First-principles data

Q: What does the study of a defect in HSE06 (with r2SCAN+rVV10's lattice and size correction) give for Va_{Te} in Cu2GaAlTe4 (I-4)?
A: The EA − E_VBM of the defect (HSE06) is 1.07 eV, the HSE06-calculated depth of the deepest anion vacancy defect level, measured from the nearer of the VBM and CBM is 0.62 eV and the donor level below the CBM (HSE06) is 1.58 eV.